Simulation summary

When Ca10V6O25 (calcium vanadium oxide) (P-6, hexagonal) is calculated with r2SCAN shifted to the HSE06 gap, the no(589 nm) is 1.95 and the RI at 589 nm (along c) is 1.94.
We ran DFT-r2SCAN on Al8Ge (aluminum germanide) (I4/mmm, tetragonal) and found that its density is 3.30 g cm⁻³, its decomposition energy (negative if stable) is 68 meV atom⁻¹, its energy of cohesion is 3.56 eV per atom and its DOS at the Fermi level is 0.37 per eV per atom.
We ran DFT-r2SCAN on Sr3Ni intermetallic (Pnma, orthorhombic) and found that its occupation n_3d per Ni atom is 9.2 and its centroid of the occupied Ni 3d PDOS (EF = 0) is -1.15 eV.
We ran r2SCAN+rVV10 on Pbcm PbO(100) deposited on P6_3/mmc AgCoO2(0001) and found that its interface separation energy is 1.06 J/m^2, its closest atomic contact across the interface is 2.50 Å and its potential step due to the interface dipole is -1.18 eV.
When an amorphous solid of 21.0% Se, 79.0% Te by atoms is calculated with r2SCAN+rVV10 (remark: a learned potential made the glass), the harmonic phonon specific heat at 100 K is 0.178 kJ/(kg K), the harmonic phonon specific heat at 150 K is 0.195 kJ/(kg K), the harmonic phonon specific heat at 200 K is 0.202 kJ/(kg K), the harmonic phonon specific heat at 250 K is 0.206 kJ/(kg K), the harmonic phonon specific heat at 300 K is 0.208 kJ/(kg K) and the harmonic phonon specific heat at 400 K is 0.210 kJ/(kg K).
When SrCaNi4Si2 (strontium calcium nickel silicide) (P-6m2, hexagonal) is calculated with DFT-r2SCAN, the mean net atomic charge of Sr from Bader analysis is 1.34 e, the mean net atomic charge of Ca from Bader analysis is 1.40 e, the mean net atomic charge of Ni from Bader analysis is -0.61 e and the mean net atomic charge of Si from Bader analysis is -0.15 e.
We ran HISS on a neutral vacant gold site (Vac_Au) (next to 2 Au, 4 In and 2 Sb) in InAu2Sb (indium gold antimonide) (Pm, monoclinic) (supercell of 32 atoms) and found that its DOS within ~0.4 eV of EF is 0.331 states/eV per atom.
We ran DFT-r2SCAN on ScVPd6 intermetallic (P4/mmm, tetragonal) and found that its scandium 3d density of states at the Fermi energy per eV per scandium atom is 0.15, its vanadium 3d density of states at the Fermi energy per eV per vanadium atom is 1.45 and its palladium 4d density of states at the Fermi energy per eV per palladium atom is 0.31.
We ran r2SCAN+rVV10 on CsTl5Bi2 intermetallic (Immm, orthorhombic) and found that its DOS at EF with SOC is 0.45 per eV per atom.
When Cl on O's site in Bi2MgO4 (C2/m) (site 4i at 0.38 0 0.55) is calculated with r2SCAN with HSE06 band edges, the (1+/0) defect level above the top of the valence band is 2.90 eV, the (1+/0) defect level below the bottom of the conduction band is 0.33 eV, the (0/1−) defect level above the top of the valence band is 3.00 eV and the (0/1−) defect level below the bottom of the conduction band is 0.23 eV.
When electrons as charge carriers in CaLa4Cu6S10 (calcium lanthanum copper sulfide) (P-1, triclinic) is calculated with r2SCAN with spin–orbit coupling, the thermopower at 600 K for a doping level of 1e+18 cm⁻³ is -722 μV/K, the thermopower at 600 K for a doping level of 1e+19 cm⁻³ is -524 μV/K, the thermopower at 600 K for a doping level of 1e+20 cm⁻³ is -328 μV/K and the thermopower at 600 K for a doping level of 1e+21 cm⁻³ is -144 μV/K.
We ran r2SCAN with hybrid band edges on an a-Al0.9Mg0.1O1.45/InP gate stack (remark: a learned potential made the glass; this method failed its lab check) and found that its conduction-band offset (Al0.9Mg0.1O1.45 minus InP) is 2.749 eV and its valence-band offset (InP minus Al0.9Mg0.1O1.45) is 3.005 eV.